First-principles data

Compound	Symmetry	Functional	Result	experiment
Cr2MnSi	Immm	r²SCAN	critical temperature for antiferromagnetic order 1200 K; mean-field ordering temperature 1730 K; Curie–Weiss temperature -2200 K	-
cubic Tl2ZnMnF6 (thallium zinc manganese fluoride)	Fm-3m	r²SCAN+U	critical temperature for antiferromagnetic order 2.1 K; mean-field ordering temperature 5.4 K; Curie–Weiss temperature -15 K; magnon bandwidth 1.1 meV; fastest spin-wave speed 0.68 km s⁻¹; slowest magnon speed 0.13 km s⁻¹	-
anti-ThCr2Si2-type BiGd2O2	-	r²SCAN	critical temperature for antiferromagnetic order 16 K; mean-field ordering temperature 26 K; Curie–Weiss temperature -37 K; magnon bandwidth 2.9 meV; fastest spin-wave speed 1.2 km s⁻¹	Néel temperature = 10.1 K (ThCr2Si2 type), Curie-Weiss temperature = -25 K (ThCr2Si2 type)
monoclinic Cs2Mn3I8 (cesium manganese iodide)	C2/m	r²SCAN+U+rVV10	critical temperature for antiferromagnetic order 2.7 K; mean-field ordering temperature 10 K; Curie–Weiss temperature 4.4 K; magnon bandwidth 2.2 meV; fastest spin-wave speed 0.31 km s⁻¹	-
Mg3FeO4	C2/m	r²SCAN+U	critical temperature for antiferromagnetic order 20 K; mean-field ordering temperature 43 K; Curie–Weiss temperature -54 K; magnon bandwidth 5.6 meV; fastest spin-wave speed 2.6 km s⁻¹; slowest magnon speed 0.34 km s⁻¹	-
triclinic ZnCoO5P	P-1	r²SCAN+U	critical temperature for antiferromagnetic order 15 K; mean-field ordering temperature 31 K; Curie–Weiss temperature 11 K; magnon bandwidth 14 meV; fastest spin-wave speed 0.86 km s⁻¹; slowest magnon speed 0.35 km s⁻¹	-
monoclinic SrVF5 (strontium vanadium fluoride)	P2_1/c	r²SCAN+U	critical temperature for antiferromagnetic order 1.1 K; mean-field ordering temperature 16 K; Curie–Weiss temperature 11 K	-
orthorhombic Gd2GeB2O8	Pbcn	r²SCAN	critical temperature for antiferromagnetic order 1.8 K; mean-field ordering temperature 2.6 K; Curie–Weiss temperature -1.4 K; magnon bandwidth 0.23 meV; fastest spin-wave speed 0.075 km s⁻¹; slowest magnon speed 0.05 km s⁻¹	-
SrAgF4	I4/mcm	r²SCAN	critical temperature for antiferromagnetic order 10 K; mean-field ordering temperature 13 K; Curie–Weiss temperature -9.3 K; magnon bandwidth 8.2 meV; fastest spin-wave speed 4.8 km s⁻¹; slowest magnon speed 2.6 km s⁻¹	-
orthorhombic BaLaCoO4 (barium lanthanum cobalt oxide)	P2_12_12_1	r²SCAN+U	critical temperature for antiferromagnetic order 14 K; mean-field ordering temperature 74 K; Curie–Weiss temperature -83 K	-
triclinic Ni2MgAsO6	P1	r²SCAN+U	critical temperature for antiferromagnetic order 90 K; mean-field ordering temperature 144 K; Curie–Weiss temperature 47 K; magnon bandwidth 92 meV; fastest spin-wave speed 8.3 km s⁻¹; slowest magnon speed 6.5 km s⁻¹	-
monoclinic K2Mn3Cl8 (potassium manganese chloride)	C2/m	r²SCAN+U+rVV10	critical temperature for antiferromagnetic order 5.7 K; mean-field ordering temperature 15 K; Curie–Weiss temperature 8.9 K	-